Computed values

When CsCl-type RhIn is calculated with LAK, the DOS within ~0.2 eV of EF is 0.517 states/eV per atom and the ⟨vF⟩ is 4.002 10⁵ m/s.
We ran PBE0@PBE on 2H-LiNbS2 (space group P63/mmc) (at 6 GPa) and found that its computed E_gap is 1.71 eV.
When B19 Mg₀.₅Cd₀.₅ is calculated with r²SCAN, the G-modulus is 28 GPa and the modulus of elasticity in tension is 70 GPa.
We ran PBE on TiRuO₃ (space group R3c) (-2% equibiaxial strain in (0001)) and found that its computed minimum direct energy gap is 0.302 eV.
When Cs2ClF (space group R-3m) is calculated with r2SCAN+rVV10, the volume is 32.8 Å³ per atom.
We ran rev-vdW-DF2 on PdIBr (space group P2₁/c) and found that its theoretical density is 6.05 g/cm^3.
When K₂Te (potassium telluride) (space group Fm3̄m) is calculated with PBE0, the computed minimum direct energy gap is 3.763 eV.
When Rb₃AgPdO₄ (space group C2/m) is calculated with HSE06, the computed minimum vertical gap between the valence and conduction bands is 1.57 eV.
When ordered Ta₀.₅Nb₀.₅TeI (space group Cm) is calculated with r2SCAN with spin-orbit coupling, the spin splitting at the top of the valence band with the r2SCAN meta-GGA is 21 meV, the αR (VBM, r2SCAN) is 0.13 eV Å, the fraction of the valence-band-edge spin texture along a single axis (r2SCAN) is 91 %, the r2SCAN overall share of valence-band-edge spins along a single axis is 91 % and the r²SCAN spin-splitting energy ΔE at the CBM is 25 meV.
When rutile germanium dioxide (space group P4₂/mnm) (+1% equibiaxial strain in (001)) is calculated with PBEsol, the ε⊥ (normal to the (001) plane) is -0.601 %.
We ran a learned potential, Reuss's bound at 300 K, on a structure that the potential relaxed and DFT didn't on CeLuCo₄ (space group F4̄3m) and found that its Reuss bulk modulus at 300 K from a machine-learning interatomic potential is 97.4 GPa.
We ran r²SCAN on Mn₃ZnP₂ (space group P4̄m2) and found that its magnetic moment is 0.54 Bohr magnetons per atom.
When La₂NF (space group R3̄m) is calculated with r2SCAN+rVV10, the magnetic moment is 0.00 Bohr magnetons per atom.
When K₂MgCl₄ (space group I4/mmm) is calculated with PBE, the volume is 28.1 Å³ per atom.
We ran PBE on a (001) surface slab of FeCoNi (~12 Å thick, indexed on the ordered crystal's axes, outermost Fe replaced by Mo) and found that its average nearest-neighbour interatomic distance is 2.448 Å, its distance between the outermost atomic planes is 10.35 Å and its separation between a replacement atom and the closest atom in the rest of the thin film is 2.454 Å.
We ran r2SCAN+rVV10 on Ca₂ThP₂Br₂ (space group R3̄m) and found that its electron effective mass in the lightest direction is 0.50 m₀, its electron effective mass in the heaviest direction is 14.2 m₀, its electron density-of-states effective mass is 2.72 m₀, its splitting between the lowest and next conduction bands at the conduction band minimum is 1.42 eV, its minimum CB to CB+1 separation ΔE_min around the CBM is 1.31 eV and its splitting between the spin-up and spin-down conduction band minima is 0.00 eV.
We ran r²SCAN on Fe3NiN (space group Pm-3m) and found that its theoretical density is 7.47 g/cm^3, its energy above the convex hull of competing phases is 54 meV/atom and its cohesive energy per atom is 4.74 eV per atom.
When Zn₂Al (space group P6₃/mmc) is calculated with r²SCAN, the theoretical density is 5.79 g/cm^3, the cohesive energy per atom is 2.13 eV per atom and the total DOS at the Fermi energy is 0.348 per eV per atom.
When MoMn2B4 (space group Immm) is calculated with PBE, the largest atom-resolved magnetic moment is 1.67 Bohr magnetons, the saturation magnetic polarisation Js is 0.68 T, the magnitude of the spin polarisation P at the Fermi energy is 44 % and the E(lowest non-FM order) − E(FM) is 26 meV per magnetic atom.
We ran r²SCAN on KTcO(PO₄) (space group C2/m) (non-spin-polarized) and found that its theoretical density is 4.19 g/cm^3 and its cohesive energy per atom is 5.20 eV per atom.
When CuCo₂S₄ (copper cobalt sulfide) (space group Fd3̄m) is calculated with r2SCAN with the coupling to phonons, the linear specific heat coefficient at the r2SCAN level is 15.98 mJ/(mol K²).
When Tl₄TiS₄ (space group P1̄) is calculated with r2SCAN+rVV10, the bulk modulus K is 22 GPa.
We ran PBE on YAlN2 (space group P3m1) (remark: doubtful: it includes the strain energy of another functional's geometry) and found that its formation energy per atom is -1.22 eV per atom.
We ran HSE06 on NaHgF₃ (space group R3c) and found that its computed E_gap is 3.43 eV.